Q: What does DFT-r2SCAN give for Ni6CuZn2 in C2/m?
A: The E_above_hull is 28 meV per atom, the cohesive energy E_c is 3.95 eV atom⁻¹, the electronic DOS g(E_F) is 0.71 per eV per atom, the unenhanced Sommerfeld coefficient γ is 15.12 mJ/(mol K²) and the density is 9.14 g/cm³.

Task: estimate the DFT-r2SCAN result for Ca5AuSn4 in P4/mmm.
Answer: E_above_hull 54 meV per atom, cohesive energy E_c 3.41 eV atom⁻¹, electronic DOS g(E_F) 0.37 per eV per atom, unenhanced Sommerfeld coefficient γ 8.7 mJ/(mol K²), density 5.37 g/cm³ and ΔE_f with SOC -0.719 eV atom⁻¹

Q: What does DFT-r2SCAN give for LaPd2GeSb in P4/nmm?
A: The E_above_hull is 0.0 meV per atom, the cohesive energy E_c is 4.67 eV atom⁻¹, the electronic DOS g(E_F) is 0.38 per eV per atom, the unenhanced Sommerfeld coefficient γ is 4.50 mJ/(mol K²), the density is 8.60 g/cm³ and the ΔE_f with SOC is -0.952 eV atom⁻¹.

Task: estimate the DFT-r2SCAN result for Sr2PtAuP2 in P-6m2.
Answer: E_above_hull 11 meV per atom, cohesive energy E_c 4.39 eV atom⁻¹, electronic DOS g(E_F) 0.19 per eV per atom, unenhanced Sommerfeld coefficient γ 2.64 mJ/(mol K²), density 7.72 g/cm³ and ΔE_f with SOC -1.141 eV atom⁻¹

Q: What does DFT-r2SCAN give for Ti2VPt in Ama2?
A: The E_above_hull is 0.0 meV per atom, the cohesive energy E_c is 5.57 eV atom⁻¹, the electronic DOS g(E_F) is 0.81 per eV per atom, the unenhanced Sommerfeld coefficient γ is 7.60 mJ/(mol K²), the density is 9.35 g/cm³ and the ΔE_f with SOC is -0.647 eV atom⁻¹.

Task: estimate the DFT-r2SCAN result for Sr2NiIrGa4 in Amm2.
Answer: E_above_hull 31 meV per atom, cohesive energy E_c 3.89 eV atom⁻¹, electronic DOS g(E_F) 0.45 per eV per atom, unenhanced Sommerfeld coefficient γ 8.40 mJ/(mol K²), density 7.05 g/cm³ and ΔE_f with SOC -0.544 eV atom⁻¹

Task: estimate the DFT-r2SCAN result for La5Pt2As in I4/mcm.
Answer: E_above_hull 86 meV per atom, cohesive energy E_c 5.30 eV atom⁻¹, electronic DOS g(E_F) 0.70 per eV per atom, unenhanced Sommerfeld coefficient γ 13.28 mJ/(mol K²), density 8.54 g/cm³ and ΔE_f with SOC -1.056 eV atom⁻¹

Q: What does DFT-r2SCAN give for B2 YbCd?
A: The E_above_hull is 0.0 meV per atom, the cohesive energy E_c is 1.96 eV atom⁻¹, the unenhanced Sommerfeld coefficient γ is 4.94 mJ/(mol K²), the density is 9.04 g/cm³ and the ΔE_f with SOC is -0.417 eV atom⁻¹.

Task: estimate the r2SCAN+rVV10 result for Rb3MnNp2Te6 in C2/m.
Answer: E_above_hull 59 meV per atom, cohesive energy E_c 3.75 eV atom⁻¹, electronic DOS g(E_F) 0.23 per eV per atom, unenhanced Sommerfeld coefficient γ 6.4 mJ/(mol K²), density 5.86 g/cm³ and ΔE_f with SOC -1.159 eV atom⁻¹

Task: estimate the DFT-r2SCAN result for SrCa3Si4 in Pmm2.
Answer: E_above_hull 10 meV per atom, cohesive energy E_c 3.92 eV atom⁻¹, electronic DOS g(E_F) 0.35 per eV per atom, unenhanced Sommerfeld coefficient γ 6.64 mJ/(mol K²) and density 2.69 g/cm³

Task: estimate the DFT-r2SCAN result for TaPt2Cu in I4/mmm.
Answer: E_above_hull 23 meV per atom, cohesive energy E_c 6.42 eV atom⁻¹, electronic DOS g(E_F) 0.32 per eV per atom, unenhanced Sommerfeld coefficient γ 2.96 mJ/(mol K²), density 17.84 g/cm³ and ΔE_f with SOC -0.614 eV atom⁻¹

Task: estimate the DFT-r2SCAN result for MgIr2Sn in P4/mmm.
Answer: E_above_hull 25 meV per atom, cohesive energy E_c 5.16 eV atom⁻¹, electronic DOS g(E_F) 0.31 per eV per atom, unenhanced Sommerfeld coefficient γ 2.96 mJ/(mol K²), density 13.88 g/cm³ and ΔE_f with SOC -0.330 eV atom⁻¹

Q: What does DFT-r2SCAN give for Sc6AlTe2 in P-62m?
A: The E_above_hull is 20 meV per atom, the cohesive energy E_c is 4.31 eV atom⁻¹, the electronic DOS g(E_F) is 0.75 per eV per atom, the unenhanced Sommerfeld coefficient γ is 15.84 mJ/(mol K²), the density is 4.45 g/cm³ and the ΔE_f with SOC is -0.716 eV atom⁻¹.

Q: What does DFT-r2SCAN give for HfZrTiNi4As4 in Pm?
A: The E_above_hull is 14 meV per atom, the cohesive energy E_c is 5.06 eV atom⁻¹, the electronic DOS g(E_F) is 0.17 per eV per atom, the unenhanced Sommerfeld coefficient γ is 4.3 mJ/(mol K²), the density is 8.35 g/cm³ and the ΔE_f with SOC is -0.805 eV atom⁻¹.

Task: estimate the DFT-r2SCAN result for tellurohauchecornite (BiNi9TeS8).
Answer: E_above_hull 42 meV per atom, cohesive energy E_c 4.09 eV atom⁻¹, electronic DOS g(E_F) 0.48 per eV per atom, unenhanced Sommerfeld coefficient γ 21.7 mJ/(mol K²), density 6.50 g/cm³ and ΔE_f with SOC -0.394 eV atom⁻¹
Experiment gives BiNi9TeS8 (tellurohauchecornite, P4/mmm) a density of 6.5 g/cm³.

Task: estimate the DFT-r2SCAN result for 5H-CaAlSi.
Answer: E_above_hull 0.0 meV per atom, cohesive energy E_c 3.89 eV atom⁻¹, electronic DOS g(E_F) 0.36 per eV per atom, unenhanced Sommerfeld coefficient γ 2.55 mJ/(mol K²) and density 2.37 g/cm³